Simulation summary

LaScO3 (space group P3m1) was studied in DFT-PBEsol, where its unit-cell volume equals 67.77 Å³ and its number of formula units Z equals 1.